When hexagonal BaEu6H2Si3B6O26 (P6mm, No. 183) is calculated with DFT-r2SCAN (remark: has imaginary modes; without LO-TO splitting), the highest Γ-point phonon frequency is 3648 1/cm.

When tetragonal MgGa2Te4 (I-42m, No. 121) (evaluated at temperature T = 600 K) is calculated with r2SCAN+rVV10, the median free path of the heat carriers is 27 nm, the κ-weighted median phonon speed is 1.7 km s⁻¹ and the κ-weighted median phonon relaxation time is 15 ps.

When rhombohedral SrLa2HfO6 (R3, No. 146) is calculated with DFT-r2SCAN, the stiffness matrix element C15 is 10.1 GPa.

When a neutral V_Al center in monoclinic Ca4Al2Si2O11 (C2, No. 5) (under aluminum-rich conditions) is calculated with DFT-r2SCAN, the formation energy of the unrelaxed defect is 14.32 eV and the change in total magnetization is 1 Bohr magnetons.

When rhombohedral Sr2Hf7O16 (R-3, No. 148) is calculated with DFT-r2SCAN, the strontium phonon band centre is 152 1/cm, the hafnium phonon band centre is 163 1/cm and the oxygen phonon band centre is 449 1/cm.

We ran DFT-HSE06 on triclinic Sc4La3BiO12 (P1, No. 1) (under biaxial strain of +1% in the (001) plane) and found that its calculated energy gap is 4.70 eV.

We ran DFT-r2SCAN on orthorhombic Pd3Cu5 (Cmmm, No. 65) and found that its imaginary part of the dielectric constant due to interband transitions at 0.5 eV is 16, its imaginary part of the dielectric constant due to interband transitions at 0.75 eV is 16, its imaginary part of the dielectric constant due to interband transitions at 1 eV is 23, its imaginary part of the dielectric constant due to interband transitions at 1.25 eV is 22, its imaginary part of the dielectric constant due to interband transitions at 1.5 eV is 21 and its imaginary part of the dielectric constant due to interband transitions at 2 eV is 17.

We ran EAM (force field) on Pt3Ag2Cu (P-3m1) (remark: without LO-TO splitting) and found that its highest Γ-point phonon frequency is 234 1/cm.

We ran DFT-r2SCAN on orthorhombic MnGaAl (Amm2, No. 38) and found that its mass density is 5.16 g/cm³, its energy above the convex hull of competing phases is 59 meV atom⁻¹, its cohesive energy (E_coh) is 3.39 eV atom⁻¹ and its density of states at the Fermi level is 0.43 per eV per atom.

When triclinic C32H30Mn2N2O10 (P-1, No. 2) is calculated with r2SCAN+rVV10, the E_hull is 156 meV atom⁻¹, the cohesive energy (E_coh) is 5.12 eV atom⁻¹ and the mass density is 1.67 g/cm³.

We ran EV93 on Ba2Ga2O5 (C2/m) and found that its calculated energy gap is 3.37 eV.

When orthorhombic RbFeUS3 (Cmcm, No. 63) is calculated with DFT-HSE06, the calculated Eg (one spin channel) is 3.24 eV.

When tetragonal LaZrIr2Zn (I-4m2, No. 119) is calculated with DFT-r2SCAN, the EFG tensor eigenvalue Vzz for La is 10.3 ×10²¹ V/m², the La-site field-gradient asymmetry parameter is 0.00, the size of the La NMR quadrupolar coupling CQ is 51.5 MHz, the La NQR frequency ν_NQR (highest line) is 11.0 MHz, the EFG tensor eigenvalue Vzz for Zr is 3.01 ×10²¹ V/m² and the Zr-site field-gradient asymmetry parameter is 0.00.

When a P_i center in chalcopyrite In0.5Ga0.5P (I-42d, No. 122) (growth conditions most conducive to defect formation) is calculated with r2SCAN with HSE06 band edges, the defect formation enthalpy with the Fermi energy at midgap is 3.21 eV.

When CdSnP2(110) grown on CuAlTe2(110), lattice match 3 is calculated with r2SCAN+rVV10 with dielectric-dependent hybrid r2SCAN band edges (remark: this method missed its lab check), the valence band offset (CdSnP2 relative to CuAlTe2) is -0.26 eV and the conduction band offset (CdSnP2 relative to CuAlTe2) is -1.20 eV.

We ran r2SCAN+rVV10 on melt-quenched amorphous Nb0.71Te0.29O2.355 (remark: a learned potential made the glass; this method failed its lab check; its conductivities tend to be low) and found that its Allen–Feldman thermal conductivity κAF at T = 100 K is 0.345 W/mK, its Allen–Feldman thermal conductivity κAF at T = 150 K is 0.467 W/mK, its Allen–Feldman thermal conductivity κAF at T = 200 K is 0.552 W/mK, its Allen–Feldman thermal conductivity κAF at T = 250 K is 0.613 W/mK, its Allen–Feldman thermal conductivity κAF at T = 400 K is 0.717 W/mK and its Allen–Feldman thermal conductivity κAF at T = 500 K is 0.751 W/mK.